Simulation summary

- Cs₄FeO₃ (space group No. 2): r2SCAN+U+rVV10 unit cell volume 414.1 Å³, number of formula units Z 2, volume per atom 25.88 Å³
- Ag₂CdSiTe₄ (space group No. 121): r²SCAN unit cell volume 505.1 Å³, number of atoms in the cell 16, volume per atom 31.57 Å³